First-principles data

CeO5Pu (space group C2/c, no. 15) by r²SCAN => site moments (Pu) 1.79 μB
Al3PdSi2Sr3 (space group P-62m, no. 189) by r²SCAN => field gradient Vzz (Si) -6.69 ×10²¹ V/m², field gradient's asymmetry (Si) 0.00
CoMoP2 (space group Pnma, no. 62) by r²SCAN => quadrupole coupling size (Co) 15.9 MHz, highest NQR line (Co) 3.33 MHz
La4Zn (space group I4/mmm, no. 139) by r²SCAN => elastic constant (C11) 61.2 GPa, elastic constant (C12) 12.1 GPa, elastic constant (C13) 22.4 GPa, elastic constant (C33) 48.7 GPa, elastic constant (C44) 30.2 GPa, elastic constant (C66) 15.9 GPa
ZrO2 (zirconium dioxide), migration of the Cl interstitial, monoclinic, q = +1 by r²SCAN (remark: The r2SCAN search in 96 sites also met a path whose top is at only about 1.2 eV; this method missed its lab check) => migration barrier (within the (1 0 0) plane) 1.46 eV
PtCd4 (space group R-3m), no spin by r²SCAN => formation energy -0.10 eV per atom
As2Ga4PSb (space group I-4, no. 82), -3% uniaxial strain along [110] by PBEsol => lowest optical phonon at the zone centre (negative if imaginary) 68.21 cm⁻¹
antiperovskite AlCCe3 by r²SCAN => nearest neighbours (Ce–C) 2.49 Å, nearest neighbours (Ce–Al) 3.53 Å
IrNiSn4 (space group R-3m, no. 166) by r²SCAN => lowest optical phonon at the zone centre (negative if imaginary) 65.64 cm⁻¹
CuSiSr (space group P-6m2, no. 187), on the lattice of SrGaSi by HSE06 => calculated band gap 0.00 eV
BaCu10La (space group Pmmm, no. 47) by PBEsol => bulk modulus 97 GPa
As3GaIn3Sb (space group Cm, no. 8) by r²SCAN => lattice constant a 14.39 Å, lattice constant b 4.321 Å, lattice constant c 7.486 Å, density 5.510 g/cm³, mean distance to the nearest neighbour 2.588 Å, β of the conventional cell 100.0 °